First-principles data

| Formula | Space group | System | Functional | Result |
|---|---|---|---|---|
| Al2MgSe4 | R-3m | at 300 K | r2SCAN+rVV10 | size of cubic forces relative to harmonic forces in per cent for classical thermal motion 18; 4ph percentage of the scattering rate of heat-carrying modes 9; tunnelling contribution as a percentage of thermal conductivity 1 |
| AlIrF6 | R-3 | at 600 K | DFT-r2SCAN | size of cubic forces relative to harmonic forces in per cent for classical thermal motion 23; 4ph percentage of the scattering rate of heat-carrying modes 11; tunnelling contribution as a percentage of thermal conductivity 6 |
| CdK6O4 | P6_3mc | at 300 K | DFT-r2SCAN | size of cubic forces relative to harmonic forces in per cent for classical thermal motion 30; 4ph percentage of the scattering rate of heat-carrying modes 10; tunnelling contribution as a percentage of thermal conductivity 25 |
| zinc-blende beryllium polonide | - | at 300 K | DFT-r2SCAN | size of cubic forces relative to harmonic forces in per cent for classical thermal motion 18; 4ph percentage of the scattering rate of heat-carrying modes 12; tunnelling contribution as a percentage of thermal conductivity 0.00 |
| LiBaAgGeS4 | I-4 | at 300 K | DFT-r2SCAN | size of cubic forces relative to harmonic forces in per cent for classical thermal motion 19; 4ph percentage of the scattering rate of heat-carrying modes 16; tunnelling contribution as a percentage of thermal conductivity 13 |
| BaNd2O5Pt | P4/mbm | at 600 K | DFT-r2SCAN | size of cubic forces relative to harmonic forces in per cent for classical thermal motion 22; 4ph percentage of the scattering rate of heat-carrying modes 19; tunnelling contribution as a percentage of thermal conductivity 32 |
| lanthanum hydroxycarbonate | P2_12_12_1 | at 300 K | DFT-r2SCAN | size of cubic forces relative to harmonic forces in per cent for classical thermal motion 14 |
| CuIn5S8 | F-43m | at 300 K | DFT-r2SCAN | size of cubic forces relative to harmonic forces in per cent for classical thermal motion 20; 4ph percentage of the scattering rate of heat-carrying modes 10; tunnelling contribution as a percentage of thermal conductivity 8 |
| Bi4Ni4Zr3 | I-42m | at 600 K | DFT-r2SCAN | size of cubic forces relative to harmonic forces in per cent for classical thermal motion 19; 4ph percentage of the scattering rate of heat-carrying modes 6; tunnelling contribution as a percentage of thermal conductivity 5 |
| BeLi2S4Si | I-4 | at 300 K | DFT-r2SCAN | size of cubic forces relative to harmonic forces in per cent for classical thermal motion 17; 4ph percentage of the scattering rate of heat-carrying modes 8; tunnelling contribution as a percentage of thermal conductivity 1 |
| BiLaO4 | C2/c | at 300 K | DFT-r2SCAN | size of cubic forces relative to harmonic forces in per cent for classical thermal motion 16; 4ph percentage of the scattering rate of heat-carrying modes 5; tunnelling contribution as a percentage of thermal conductivity 7 |
| Ca8ClP5 | I-4 | at 600 K | DFT-r2SCAN | size of cubic forces relative to harmonic forces in per cent for classical thermal motion 23; 4ph percentage of the scattering rate of heat-carrying modes 21; tunnelling contribution as a percentage of thermal conductivity 40 |
| Ba5SeS4 | Immm | at 600 K | r2SCAN+rVV10 | size of cubic forces relative to harmonic forces in per cent for classical thermal motion 27; 4ph percentage of the scattering rate of heat-carrying modes 13; tunnelling contribution as a percentage of thermal conductivity 10 |
| alpha-BiClO3Se | - | at 300 K | DFT-r2SCAN | size of cubic forces relative to harmonic forces in per cent for classical thermal motion 16; 4ph percentage of the scattering rate of heat-carrying modes 13; tunnelling contribution as a percentage of thermal conductivity 23 |
| BiMnS2Br | C2/m | at 300 K | DFT-r2SCAN | size of cubic forces relative to harmonic forces in per cent for classical thermal motion 18; 4ph percentage of the scattering rate of heat-carrying modes 12; tunnelling contribution as a percentage of thermal conductivity 16 |
| Ho2S4Sr | Pnma | at 300 K | DFT-r2SCAN | size of cubic forces relative to harmonic forces in per cent for classical thermal motion 18; 4ph percentage of the scattering rate of heat-carrying modes 7; tunnelling contribution as a percentage of thermal conductivity 7 |
| AuK3Se2 | R-3c | at 300 K | r2SCAN+rVV10 | size of cubic forces relative to harmonic forces in per cent for classical thermal motion 28; 4ph percentage of the scattering rate of heat-carrying modes 9; tunnelling contribution as a percentage of thermal conductivity 9 |
| B2O4Yb | Pbcn | at 300 K | DFT-r2SCAN | size of cubic forces relative to harmonic forces in per cent for classical thermal motion 14; tunnelling contribution as a percentage of thermal conductivity 6 |
| molybdenum trioxide | Pc | at 300 K | DFT-r2SCAN | size of cubic forces relative to harmonic forces in per cent for classical thermal motion 14; 4ph percentage of the scattering rate of heat-carrying modes 10; tunnelling contribution as a percentage of thermal conductivity 10 |
| Mg4MnSTe4 | I-4 | at 300 K | r2SCAN+rVV10 | size of cubic forces relative to harmonic forces in per cent for classical thermal motion 23; 4ph percentage of the scattering rate of heat-carrying modes 16; tunnelling contribution as a percentage of thermal conductivity 1 |
| FeS6Ta2 | Cm | at 600 K | r2SCAN+rVV10 | size of cubic forces relative to harmonic forces in per cent for classical thermal motion 19; 4ph percentage of the scattering rate of heat-carrying modes 4; tunnelling contribution as a percentage of thermal conductivity 1 |
| Au7IP10 | P-31m | at 300 K | DFT-r2SCAN | size of cubic forces relative to harmonic forces in per cent for classical thermal motion 17; 4ph percentage of the scattering rate of heat-carrying modes 27; tunnelling contribution as a percentage of thermal conductivity 4 |
| Ca2GeMg2Si | P4mm | at 600 K | DFT-r2SCAN | size of cubic forces relative to harmonic forces in per cent for classical thermal motion 24; 4ph percentage of the scattering rate of heat-carrying modes 12; tunnelling contribution as a percentage of thermal conductivity 8 |
| Ho2O4SeSi | Pbcm | at 600 K | DFT-r2SCAN | size of cubic forces relative to harmonic forces in per cent for classical thermal motion 20; 4ph percentage of the scattering rate of heat-carrying modes 8; tunnelling contribution as a percentage of thermal conductivity 24 |